Simulation summary

crystal  symmetry  functional  remark  magnetic moment [μB/formula unit]
Cu$_2$Ni$_2$TeO$_6$  C2/m, #12  DFT-HSE06  other calculations of this phase find no net moment  4.00